Simulation summary

r2SCAN gives the (011̄1) surface of trigonal strontium digermanide an adsorption energy of intact H₂ (r²SCAN) of -0.10 eV.
r2SCAN gives the (112̄3) surface of V₃N₂ in R3̄c an adsorption energy of intact H₂ (r²SCAN) of -0.55 eV.
r2SCAN predicts that the (021) surface of FeRuGa6 in Cmmm has an adsorption energy of intact H₂ (r²SCAN) of -0.81 eV.
r2SCAN gives the (0001) surface of Zr₄AlN₂ in P6₃/mmc an adsorption energy of intact H₂ (r²SCAN) of -0.38 eV.